First-principles data

[PBEsol] NbNi₂Si₃ (space group Cm) (remark: doubtful: it relaxed to a cell whose proportions differ from the given one's by over 8%): density of states within about 0.4 eV of the Fermi level = 0.396 states/eV per atom, highest zone-centre vibration of the computed cell = 382.2 cm⁻¹
[r2SCAN] Hf₃VC₄ (space group Pm-3m), W(Hf) defect, substituted fraction x = 1/12: density of states within about 0.4 eV of the Fermi level = 0.327 states/eV per atom
[PBEsol] GaAl₂N₂As (space group P1), Fe(Ga) defect (site 1 of 2), substituted fraction x = 1/8 (remark: doubtful: this method may have relaxed the cell to another structure than the given one): density of states within about 0.4 eV of the Fermi level = 0.119 states/eV per atom, spin polarisation near the Fermi level = -29.21 %, net spin moment of the cell = 3.327 μB, largest spin moment on one atom = 2.746 μB
[HISS] Y₂Ni₃Cu (space group P6₃/mmc), Cu(Y)⁰ defect, supercell of 36 atoms: density of states within about 0.4 eV of the Fermi level = 0.358 states/eV per atom
[HSEsol] ZrNbSi₂As₂ (space group P4mm): density of states within about 0.4 eV of the Fermi level = 0.214 states/eV per atom
[HSE06] AuIn₂ (space group I4/mcm): density of states within about 0.4 eV of the Fermi level = 0.312 states/eV per atom
[LAK] hexagonal Ti₅Si₃, W(Ti) defect (8-fold site), substituted fraction x = 1/20: density of states within about 0.4 eV of the Fermi level = 0.632 states/eV per atom
[rev-vdW-DF2] Au₂Cu₃InSn₆ (space group R-3), Au(Cu)⁰ defect (next to 1 Au, 1 In and 6 Sn), supercell of 24 atoms: density of states within about 0.4 eV of the Fermi level = 0.376 states/eV per atom
[vdW-DF2] Y2ScTe2 (space group P4/mbm), Hf substituting for Y, 1 in 12: density of states within about 0.4 eV of the Fermi level = 1.069 states/eV per atom
[r²SCAN+SOC] Sc4Sb2AsTe (space group P2/m): density of states within about 0.4 eV of the Fermi level = 0.342 states/eV per atom
[r2SCAN] ordered Au₄Sn₀.₅Si₀.₅ (space group P-42m): density of states within about 0.4 eV of the Fermi level = 0.174 states/eV per atom, highest zone-centre vibration of the computed cell = 315.7 cm⁻¹
[HSE06] Ti₃Ir₂Si₃ (space group Cmcm), V(Ti)⁰ defect (10-fold site), supercell of 48 atoms: density of states within about 0.4 eV of the Fermi level = 0.448 states/eV per atom
[r2SCAN] Mg₄In₃Ga₂ (space group C2/m), V(In)⁰ defect (next to 3 Ga, 2 In and 7 Mg), supercell of 36 atoms: density of states within about 0.4 eV of the Fermi level = 0.369 states/eV per atom
[PBEsol] ordered Zn₀.₅Hg₀.₅Ba₂CuO₄ (space group I4/mmm): density of states within about 0.4 eV of the Fermi level = 0.100 states/eV per atom, energy of mixing from HgBa2CuO4 and ZnBa2CuO4 in the P4/mmm structure = 1.340 meV/atom
[vdW-DF3-opt1] Sc₂S (space group P6₃mc): density of states within about 0.4 eV of the Fermi level = 0.992 states/eV per atom
[r²SCAN+rVV10] TaWMoP₃ (space group P-6m2): density of states within about 0.4 eV of the Fermi level = 0.406 states/eV per atom